Calculated properties

Q: What does the study of adsorption in HSE06 (starting from r²SCAN's structures) give for cubic Y3Ni6Ga2 (110) (Im-3m, No. 229)?
A: The O adsorption energy (HSE06) is -2.76 eV, the N adsorption energy (HSE06) is -2.03 eV and the ΔΔE_ads(N − O) from HSE06 hybrid DFT is 0.734 eV.